Ba3ZnN2O in P4/mmm
functional: r²SCAN
cell volume V: 154.7 Å³
number of atoms in the cell: 7

Mg2CdZnO4 (magnesium cadmium zinc oxide) in I-42m
functional: r²SCAN
cell volume V (16 atoms): 204.8 Å³
volume per atom: 12.80 Å³

GaBPAs in R3m
functional: WC
cell volume V (hexagonal axes): 205.2 Å³
number of formula units Z: 3

Sr2Co2O5 (strontium cobalt oxide) in P4/mmm
functional: CHGNet 0.3.0 (machine-learned potential)
cell volume V (Z = 1): 117.1 Å³
volume per atom: 13.01 Å³

Hg3Ga3Te2SeI3 in P31m
functional: r2SCAN+D3(BJ)
cell volume V (12 atoms): 385.6 Å³
volume per atom: 32.13 Å³

MgCoNi intermetallic in Amm2
functional: r²SCAN
cell volume V: 311.8 Å³
number of formula units Z: 8

hexagonal close-packed aluminium
functional: EAM (force field)
cell volume V: 34.11 Å³
number of atoms in the cell: 2

full-Heusler LiPd2Ge
functional: r²SCAN
cell volume V: 218.7 Å³
number of formula units Z: 4
volume per atom: 13.67 Å³

TaAg2In intermetallic in P4mm
functional: PET-OMAD-S (machine-learned potential)
cell volume V: 70.97 Å³
number of atoms in the cell: 4

MnCoPdNi intermetallic in Pmm2
functional: PBE
cell volume V (Z = 1): 51.26 Å³

Mg3GaSn2 intermetallic in Cmmm
functional: r²SCAN
cell volume V (Z = 2): 262.3 Å³

Be2Zn3S4Te in R3m
functional: r²SCAN
cell volume V (hexagonal axes, Z = 3): 574.2 Å³
volume per atom: 19.14 Å³

Pb6SiO8 in F-43m
functional: r²SCAN
cell volume V: 1207 Å³
number of formula units Z: 4
volume per atom: 20.11 Å³

Na3SbF6 in R3
functional: PBEsol
cell volume V (hexagonal axes, 30 atoms): 434.2 Å³

InGa2AlN2As2 in Pm
functional: PET-OMat-S (machine-learned potential)
cell volume V (8 atoms): 143.6 Å³

FeCoNiAl in P4mm
functional: SevenNet-l3i5 (machine-learned potential)
cell volume V (4 atoms): 46.33 Å³

C10H8BF2N2 in P-1
functional: rVV10
cell volume V (Z = 2): 436.6 Å³
volume per atom: 9.492 Å³

YNiAl in P-62m
functional: optB86b-vdW
cell volume V: 161.5 Å³
number of formula units Z: 3

InLi7O4 in C2/m
functional: PBE
cell volume V: 316.6 Å³
number of atoms in the cell: 24

Cd2SSe in P3m1
functional: PET-MAD-S 1.6 (machine-learned potential)
cell volume V (8 atoms): 216.2 Å³

Ca4YScN4 (calcium yttrium scandium nitride) in R3m
functional: r²SCAN
cell volume V (hexagonal axes): 605.4 Å³
number of atoms in the cell: 30

Na2CuFeO4 (sodium copper iron oxide) in C2/m
functional: r2SCAN+U
cell volume V (32 atoms): 330.6 Å³
volume per atom: 10.33 Å³

Si4Ge3C in P-43m
functional: LDA
cell volume V: 139.2 Å³
number of formula units Z: 1
volume per atom: 17.40 Å³

CdHgZn2S4 (cadmium mercury zinc sulfide) in P3m1
functional: Stillinger-Weber (force field)
cell volume V: 177.9 Å³
number of formula units Z: 1
volume per atom: 22.24 Å³

AgMnOS in P4/nmm
functional: r²SCAN
cell volume V (8 atoms): 129.7 Å³

Mn2Ni2SiAs in Pmc21
functional: r²SCAN
cell volume V (12 atoms): 155.0 Å³

HfPd6Ge (hafnium palladium germanide) in P4/mmm
functional: r²SCAN
cell volume V (Z = 1): 122.5 Å³

Y2SSe2 in R-3m
functional: rVV10
cell volume V (hexagonal axes): 412.5 Å³
number of atoms in the cell: 15
volume per atom: 27.50 Å³

Sr2Ni4Ga3 intermetallic in Cmce
functional: r²SCAN
cell volume V (36 atoms): 607.7 Å³

SrAgSi3 (strontium silver silicide) in I4mm
functional: PET-MAD-S 1.6 (machine-learned potential)
cell volume V (Z = 2): 197.1 Å³

NiAsO4 in I41md
functional: PBEsol
cell volume V: 221.7 Å³
number of formula units Z: 4

SrBiNbO5 (strontium bismuth niobium oxide) in Pnma
functional: r2SCAN+rVV10
cell volume V (32 atoms): 442.6 Å³
volume per atom: 13.83 Å³